crystal & symmetry & method & result \\
\hline
SrLaMnSbO$_{6}$ & No. 7 & r2SCAN+U & cell volume V (Z = 2) 265.4 Å³ \\
ScGaAl$_{2}$N$_{4}$ & No. 156 & revPBE & cell volume V 97.51 Å³; number of formula units Z 1 \\
AsNO & No. 9 & r2SCAN meta-GGA & cell volume V 179.6 Å³; number of atoms in the cell 12 \\
Na$_{17}$Li$_{3}$H$_{2}$(CH$_{3}$)$_{2}$(CN$_{2}$)$_{8}$ & No. 1 & r2SCAN+rVV10 & cell volume V 631.8 Å³; number of atoms in the cell 54 \\